Formula; Space group; Case; Theory; Remark; Result; measured
ScHfP2; R-3m; -; r²SCAN; -; "stiffness coefficient c11 230 GPa; stiffness coefficient c12 61.3 GPa; stiffness coefficient c13 83.8 GPa; stiffness coefficient c33 205 GPa; stiffness coefficient c44 103 GPa; stiffness coefficient c14 30.3 GPa"; -
gadolinium iron iodide Gd2Fe2I; P6_3/mmc; -; r²SCAN; -; "real part of the dielectric constant at a wavelength of 633 nm 8.1; imaginary part of the dielectric constant at a wavelength of 633 nm 11"; -
Ti3CSe3; P2_1/m; -; r²SCAN; -; interband ε2 averaged over 800–2500 nm 15; -
corundum-type Mg4Ta2O9; -; -; HSE; -; "calculated min. direct gap 6.03 eV; density 6.20 g/cm3; energy above the convex hull of competing phases -28 meV atom⁻¹"; -
Y6Si2TeS3; C2/m; -; r²SCAN; -; "real part of the dielectric constant at a wavelength of 633 nm 3.4; imaginary part of the dielectric constant at a wavelength of 633 nm 8.7"; -
thorium nickel silicide ThNiSi; I4_1md; (110) surface, 4.3 Å thick film; DFT-LDA; -; work function φ 3.5 eV; -
Mg2Zn3SeS4; I-4m2; -; r²SCAN; -; "closest Zn–S contact distance 2.35 Å; closest Mg–S contact distance 2.44 Å; closest Mg–Se contact distance 2.53 Å"; -
calcium zinc gallium germanide Ca2Zn4GaGe3; P-4m2; -; r²SCAN; -; "absorption cross section per unit volume of a small sphere in water from 400 to 700 nm 10 μm²/μm³; absorption cross section per unit volume of a small sphere in water from 700 to 1350 nm 6.9 μm²/μm³"; -
InAsTe3; P2_1/m; -; r2SCAN+rVV10; -; "stiffness coefficient c44 15.2 GPa; stiffness coefficient c55 12.0 GPa; stiffness coefficient c66 22.9 GPa; stiffness coefficient c15 0.7 GPa; stiffness coefficient c25 -0.6 GPa; stiffness coefficient c35 1.2 GPa"; -
YPt2Ga2; I4/mmm; -; r²SCAN; -; electronic DOS at the Fermi energy 0.50 per eV per atom; -
Mn3Co4Ge; I4/mmm; -; r2SCAN+DMFT at 600 K with a fixed double counting; -; "minimum of the magnetic-ion character at the VBM and at the CBM (DMFT, 0 if gapless or if the gap is set by a wide band) 0.00 %; mean persistent Mn moment (DMFT) 3.27 μB"; -
wolframite nickel(II) tungstate; -; ↑↑↓↓ spin order; HSE; -; calculated band gap 3.7 eV; NiWO4 (wolframite, P2/c): band gap = 2.97 eV
La3Cu2Ga; Cmmm; -; r²SCAN; -; "ε″ (interband, 0.5 eV) 77; ε″ (interband, 0.75 eV) 47; ε″ (interband, 1 eV) 32; ε″ (interband, 1.25 eV) 27; ε″ (interband, 1.5 eV) 24; ε″ (interband, 2 eV) 19"; -
LaHgPb; P63mc; -; LDA (VWN); -; density of states N(E) averaged over approximately EF ± 0.2 eV 0.660 states/eV per atom; -
a-Hf0.7La0.3O1.35N0.34–GaN interface; -; -; r2SCAN with hybrid band edges; a learned potential made the glass; hole tunneling barrier -0.04 eV; -
zirconium zinc oxide Zr4Zn2O; P4/mmm; spin-orbit: if heavy; r²SCAN; -; 300 K resistivity of 8-nm-wide square nanowires from r2SCAN, corrected for spin-orbit interaction where applicable 52.8 uOhm cm; -